DFT results

crystal & symmetry & theory & result \\
\hline
FrHCl6 & #12 & r2SCAN+rVV10 & me* at 14° from [10−1] 2.3 m0; me* at 19° from [101] 27 m0 \\
C4H7CdN3O6S & P-1 & r2SCAN+rVV10 & electron effective mass at 4° from the a axis 6.0 m0; electron effective mass me* (8° off the b-axis) 49 m0 \\
Cs2RbPaS4 & #10 & r2SCAN+rVV10 & electron effective mass along [010] 2.7 m0; effective mass of electrons in the [101] direction 12 m0 \\
dicesium disulfide (Cs2S2) & #71 & r2SCAN+rVV10 & electron effective mass along [010] 0.63 m0; effective electron mass in the a direction 0.71 m0; c-axis electron effective mass 0.74 m0 \\
C6H7ClCoN2O3 & P21/c & r2SCAN+rVV10 & electron effective mass along [010] 14 m0; electron effective mass at 13° from the a axis 16 m0; electron effective mass along a direction 13° from the reciprocal axis c* 48 m0 \\
Rb4Ac3PuO8 & #166 & r²SCAN & ab-plane effective electron mass 0.45 m0; c-axis electron effective mass 0.56 m0 \\
silver(II) fluorosulfate (AgS2O6F2) & #2 & r2SCAN+rVV10 & electron effective mass at 2° from the a axis 3.8 m0 \\
RbPuTeBr2 & Cmcm & r2SCAN+rVV10 & effective electron mass in the a direction 0.83 m0; c-axis electron effective mass 0.98 m0 \\